First-principles data

SnSr₄Se₅ (#79) by r²SCAN+rVV10 → √⟨u_c²⟩ of Sr at 298 K 0.102 angstrom, rms displacement of Sr perpendicular to c at 298 K 0.102 angstrom, √⟨u_c²⟩ of Sn at 298 K 0.111 angstrom, rms displacement of Sn perpendicular to c at 298 K 0.134 angstrom, √⟨u_c²⟩ of Se at 298 K 0.104 angstrom, rms displacement of Se perpendicular to c at 298 K 0.104 angstrom
Ag5PS4Cl2 (Amm2) by DFT-r2SCAN → elastic constant C44 11.7 GPa, elastic constant C55 10.6 GPa, elastic constant C66 3.2 GPa
Mg4Te3S (Pmm2) by G₀W₀@r²SCAN (with r²SCAN's spin-orbit coupling added) → calculated direct QP gap (G₀W₀+SOC) 3.44 eV, calculated difference between the direct and fundamental band gaps (G0W0+SOC) 0.00 eV
ordered MgTe₀.₂Se₀.₈ (#119) by r²SCAN+rVV10 → ΔE_hull 30 meV per atom, atomization energy per atom 3.59 eV per atom, theoretical density 3.43 g/cm3, energy of formation including the spin-orbit interaction -1.351 eV per atom
CoSmSi₂ (#63) by DFT-r2SCAN → modulus of rigidity 67.6 GPa, Young's modulus 173 GPa, Poisson's ratio ν 0.28, theoretical density 6.62 g/cm3, hydrostatic bulk modulus 129 GPa, universal elastic anisotropy index 0.18
SnCN₂ (#194) by DFT-r2SCAN (remark: has imaginary modes) → min. phonon freq. (imag. as negative) -284 cm⁻¹
WRaO₄ (#88) by DFT-HSE06 → calculated smallest valence-to-conduction band separation at the same k-point 6.43 eV, calculated band gap including spin-orbit coupling 6.36 eV, calculated E_g^dir (with SOC) 6.36 eV
PtPdCoV (#119) by DFT-r2SCAN → normalized volume derivative of the magnetic moment, (V/M)(dM/dV) 1.83, hydrostatic bulk modulus 193 GPa
SnPbGeCl₆ (#102) by r²SCAN+rVV10 → ΔE_hull 90 meV per atom, atomization energy per atom 3.18 eV per atom, theoretical density 3.77 g/cm3, energy of formation including the spin-orbit interaction -1.086 eV per atom
TiSi₂ (010) (Fddd)/orthorhombic In₄Se₃ (010) interface by r²SCAN+rVV10 with HSE06 band edges (remark: this method failed a lab check: a barrier's change between two metals on one substrate) → n-type barrier height 0.06 eV, p-type barrier height 0.57 eV
AcSeBr (#14) by DFT-HSE06 → calculated E_gap 3.8 eV
KRbSiTe₂Se (#12) by r²SCAN+rVV10 → ΔE_hull 22 meV per atom, atomization energy per atom 3.27 eV per atom, theoretical density 3.75 g/cm3, energy of formation including the spin-orbit interaction -0.887 eV per atom
Pb₂KCl₆ (#136) by r²SCAN+rVV10 → mean Bader atomic volume of potassium 21.1 Å³, mean Bader atomic volume of lead 22.1 Å³, mean Bader atomic volume of chlorine 35.7 Å³
CsCl-type RhY, (111)-oriented surface, terminated by a half-occupied layer of Rh, with Y beneath by DFT-r2SCAN → Rh surface-atom displacement along the outward normal, referenced to the slab center -0.52 angstrom
YInTe3 (Cmc21) by r²SCAN+rVV10 → energy of exfoliation 15.3 meV Å⁻², exfoliation energy excluding the vdW contribution 3.13 meV Å⁻²
CuSeS (P2/m) by DFT-r2SCAN → abs. cross section per particle volume (small sphere in water, 400–700 nm) 18 μm²/μm³, abs. cross section per particle volume (small sphere in water, 700–1350 nm) 20 μm²/μm³